{"compound": "Ag2TeI4", "space_group": "I4/m", "system": "+1.6% biaxial strain in the (100) plane", "method": "DFT (PBEsol)", "min. optical phonon freq. at Γ (imag. as negative) [cm^-1]": 32.99}
{"compound": "La6InAgZn4", "space_group": "I4/mmm, no. 139", "system": "[001] axis strained uniaxially by +1.2%", "method": "DFT (PBEsol)", "min. optical phonon freq. at Γ (imag. as negative) [cm^-1]": 26.91}
{"compound": "In7P2As2Sb3", "space_group": "R3m, no. 160", "system": "ε = +2.4% along [0001], all other strain components zero", "method": "DFT (PBEsol)", "min. optical phonon freq. at Γ (imag. as negative) [cm^-1]": 21.93}
{"compound": "Al4Sb3As", "space_group": "R-3m", "system": "at 4.5 GPa", "method": "DFT (PBEsol)", "min. optical phonon freq. at Γ (imag. as negative) [cm^-1]": 68.19}
{"compound": "Ga4AlSb4As", "space_group": "Imm2", "method": "PET-OMat-S (machine-learned potential)", "min. optical phonon freq. at Γ (imag. as negative) [cm^-1]": 45.07}
{"compound": "Ra3SrS4", "space_group": "Cmmm, no. 65", "method": "DFT (PBEsol)", "min. optical phonon freq. at Γ (imag. as negative) [cm^-1]": 47.94, "relative permittivity ε_r (electronic contribution, averaged over directions)": 4.893, "direction-averaged n(0)": 2.212}
{"compound": "Sr2LaFeO6", "space_group": "Fm-3m", "method": "BLYP", "remark": "not the ground state", "min. optical phonon freq. at Γ (imag. as negative) [cm^-1]": -163.2}
{"compound": "HgSiF6", "space_group": "R-3, no. 148", "system": "using the HgGeF6 cell parameters", "method": "vdW-DF2", "min. optical phonon freq. at Γ (imag. as negative) [cm^-1]": 91.59}
{"compound": "AgNaCdSiS4", "space_group": "I-4", "system": "on the lattice of AgCuCdSiS4", "method": "HSE06 hybrid DFT", "min. optical phonon freq. at Γ (imag. as negative) [cm^-1]": 17.40}
{"compound": "LaH2Br", "space_group": "R-3m, no. 166", "system": "under an applied pressure of 3 GPa", "method": "rVV10", "min. optical phonon freq. at Γ (imag. as negative) [cm^-1]": 49.39}
{"compound": "beta-MoGe2", "space_group": "I4/mmm, no. 139", "method": "PET-MAD-S 1.6 (machine-learned potential)", "min. optical phonon freq. at Γ (imag. as negative) [cm^-1]": 182.3}
{"compound": "Al4S4TeSe", "space_group": "Cm, no. 8", "method": "HSE06+D3(BJ)", "min. optical phonon freq. at Γ (imag. as negative) [cm^-1]": 55.52}
{"compound": "Cu3Sc3SiSe8", "space_group": "P-4, no. 81", "method": "r2SCAN meta-GGA", "min. optical phonon freq. at Γ (imag. as negative) [cm^-1]": 38.33}
{"compound": "BaMg2O3", "space_group": "Immm", "system": "+0.8% biaxial strain in the (100) plane", "method": "r2SCAN meta-GGA", "min. optical phonon freq. at Γ (imag. as negative) [cm^-1]": 110.5, "Tr(κ_L)/3 at 300 K [W/mK]": 9.703, "average lattice thermal conductivity of the isotopically pure crystal at 300 K [W/mK]": 9.898}
{"compound": "Co4Cu5", "space_group": "I4/mmm", "system": "on the lattice of Co4Pt5", "method": "DFT (PBEsol)", "min. optical phonon freq. at Γ (imag. as negative) [cm^-1]": 94.94}
{"compound": "GaAl3As3Bi", "space_group": "Pmm2, no. 25", "method": "GFN1-xTB (tight binding)", "min. optical phonon freq. at Γ (imag. as negative) [cm^-1]": -33.88}